Simulation summary

A substitutional barium impurity at the potassium site (BaK) in KBi2CuS4 (Cmc21) (at the chemical potential limit most favorable to the defect) was studied in r²SCAN with HSE06 band edges, where its ΔEf(q = +1) with the Fermi energy at the VBM equals -0.81 eV and its ΔEf(q = 0) with the Fermi energy at the VBM equals 0.69 eV.
Within r²SCAN+U, CsBaCoF6 (Imma) is found to have a cell volume per atom of 18.7 Å³/atom.
Within PBE0, Hg2SrZnO4 (P2/m) is found to have a calculated band-gap energy of 3.66 eV.
Within DFT (PBEsol), N-Nb2O5 (ε_biax = -1% in the (001) plane) is found to have an E_strained − E_unstrained of 3.546 meV per atom and a mean in-plane normal stress in the tension-positive convention of -4.004 GPa.
Within optPBE-vdW, Ti2HfNbRu4 (P4/mmm) is found to have an E_form of -0.62 eV atom⁻¹.
Fr2TaTe3O12 (R-3m) was studied in DFT (r2SCAN), where its DOS at EF with SOC equals 0.16 per eV per atom.
Within r²SCAN+rVV10, PbTi2O6 (Pbcn) is found to have a mass density of 6.60 g/cm3, a signed distance to the hull of all other phases (positive above) of 5 meV per atom and an energy of cohesion of 5.93 eV atom⁻¹.
Cs2Pd(CO3)2 (C2/m) was studied in DFT (r2SCAN), where its n(O 2p) per atom summed over filled states equals 4.8 and its occupied O 2p band centre relative to the VBM equals -3.98 eV.